Formula, Space group, Method, Estimated depth of Ce³⁺'s 5d level below the conduction band [eV]
rhombohedral Sr3YScO6, R-3c, "PBEsol, at the ground state's structure", 0.74